Computed values

Crystal & System & Functional & Total magnetic moment per cell [μB] & Largest local magnetic moment (spin contribution) [μB] \\
\hline
lithium niobite (LiNbO$_{2}$) & cobalt incorporated on the niobium sublattice, with 12.5% cobalt & r2SCAN+rVV10 & 4 & 2.457 \\